Simulation summary

According to r2SCAN+rVV10, the Cs₂Ga₆Ge₃Te₁₄(0001) surface (space group No. 164) has a surface ionization potential of 4.99 eV.